Calculations on Ba2LaInSe5 (Cmc2_1, no. 36) with r2SCAN+rVV10 yield an energy above the ground-state hull of 3 meV atom⁻¹, a cohesive energy per atom of 4.71 eV/atom and a density of 5.52 g/cm3. With r²SCAN, we obtain for CsRb(O2)2 (C2/m, no. 12) an energy above the ground-state hull of 2 meV atom⁻¹, a cohesive energy per atom of 3.08 eV/atom and a density of 3.64 g/cm3. With r2SCAN+rVV10, we obtain for Ge2ICl3 (C2/m, no. 12) an energy above the ground-state hull of 62 meV atom⁻¹, a cohesive energy per atom of 2.99 eV/atom, a density of 3.49 g/cm3 and a formation energy with SOC of -0.732 eV/atom. Calculations on HgPuV2O8 (C2/m) with r2SCAN+U yield an energy above the ground-state hull of 28 meV atom⁻¹ and a density of 5.51 g/cm3. With r2SCAN+rVV10, we obtain for Cs2SiTeS2 (C2/m, no. 12) an energy above the ground-state hull of 15 meV atom⁻¹, a cohesive energy per atom of 3.68 eV/atom, a density of 3.58 g/cm3 and a formation energy with SOC of -1.168 eV/atom. With r²SCAN, we obtain for Sr12Zn6In (Im-3, no. 204) an energy above the ground-state hull of 25 meV atom⁻¹, a cohesive energy per atom of 1.90 eV/atom and a density of 3.67 g/cm3. Calculations on K3Y2PuSe6 (C2/m) with r2SCAN+rVV10 yield an energy above the ground-state hull of 1 meV atom⁻¹, a cohesive energy per atom of 4.60 eV/atom, a density of 4.83 g/cm3 and a formation energy with SOC of -1.976 eV/atom. Calculations on C5H5CuIN3O2 (P2_1/c, no. 14) with r2SCAN+rVV10 yield an energy above the ground-state hull of 340 meV atom⁻¹, a cohesive energy per atom of 4.60 eV/atom, a density of 2.71 g/cm3 and a formation energy with SOC of -0.132 eV/atom. Calculations on C8H16CuN4O2 (P-1, no. 2) with r2SCAN+rVV10 yield an energy above the ground-state hull of 179 meV atom⁻¹, a cohesive energy per atom of 4.35 eV/atom and a density of 1.65 g/cm3. Calculations on Nb4O5 (P4_2/nmc, no. 137) with r²SCAN yield an energy above the ground-state hull of 14 meV atom⁻¹, a cohesive energy per atom of 6.85 eV/atom and a density of 7.02 g/cm3. Calculations on KVP4O12 (C2/m, no. 12) with r2SCAN+U yield an energy above the ground-state hull of 0.0 meV atom⁻¹ and a density of 2.53 g/cm3. Calculations on CsCaMnCl5 (C2/c, no. 15) with r2SCAN+U+rVV10 yield an energy above the ground-state hull of 73 meV atom⁻¹ and a density of 2.66 g/cm3. With r2SCAN+U, we obtain for Tutton salt Rb2Co(SO4)2·6H2O an energy above the ground-state hull of 0.0 meV atom⁻¹ and a density of 2.58 g/cm3. When Rb2Co(SO4)2·6H2O (P21/c) is measured, the density is 2.56 g/cm³ (monoclinic, 288 K). Calculations on C7H8O5 (C2/c, no. 15) with r2SCAN+rVV10 yield an energy above the ground-state hull of 232 meV atom⁻¹, a cohesive energy per atom of 4.86 eV/atom and a density of 1.66 g/cm3. Calculations on MoTeSe (P-3m1, no. 164) with r2SCAN+rVV10 yield an energy above the ground-state hull of 29 meV atom⁻¹, a cohesive energy per atom of 4.24 eV/atom, a density of 7.25 g/cm3 and a formation energy with SOC of -0.495 eV/atom. With r²SCAN, we obtain for CsTmO2 (R-3m, no. 166) (remark: 4f levels left out) an energy above the ground-state hull of 0.0 meV atom⁻¹ and a density of 7.80 g/cm3. With r²SCAN, we obtain for ternary skutterudite Ge3Ir2Se3 (R-3, no. 148) an energy above the ground-state hull of 0.0 meV atom⁻¹, a cohesive energy per atom of 4.71 eV/atom, a density of 8.73 g/cm3 and a formation energy with SOC of -0.512 eV/atom. As measured, IrGe1.5Se1.5 (alloy, skutterudite-type) has a density of 8.89 g/cm³ (298 K, X-ray diffraction). With r2SCAN+rVV10, we obtain for Cd4TeSe3 (P-43m) an energy above the ground-state hull of 11 meV atom⁻¹, a cohesive energy per atom of 2.65 eV/atom, a density of 5.66 g/cm3 and a formation energy with SOC of -0.659 eV/atom. Calculations on C11H8O4 (P-1, no. 2) with r2SCAN+rVV10 yield an energy above the ground-state hull of 243 meV atom⁻¹, a cohesive energy per atom of 5.31 eV/atom and a density of 1.56 g/cm3. With r2SCAN+rVV10, we obtain for Lu2Se3 (Fddd, no. 70) an energy above the ground-state hull of 0.0 meV atom⁻¹, a cohesive energy per atom of 5.55 eV/atom and a density of 7.35 g/cm3. With r²SCAN, we obtain for Li3Sm2DyS6 (C2/m, no. 12) (remark: 4f levels left out) an energy above the ground-state hull of 1 meV atom⁻¹ and a density of 4.43 g/cm3. With r²SCAN, we obtain for Sr2InTaO6 (P21/c) an energy above the ground-state hull of 0.0 meV atom⁻¹, a cohesive energy per atom of 6.08 eV/atom, a density of 7.01 g/cm3 and a formation energy with SOC of -2.975 eV/atom. Calculations on C9H9NO2 (P-1, no. 2) with r2SCAN+rVV10 yield an energy above the ground-state hull of 183 meV atom⁻¹, a cohesive energy per atom of 5.03 eV/atom and a density of 1.48 g/cm3. Calculations on LiCu5Br12 (C2/m, no. 12) with r2SCAN+rVV10 yield an energy above the ground-state hull of 21 meV atom⁻¹, a cohesive energy per atom of 2.75 eV/atom and a density of 4.73 g/cm3.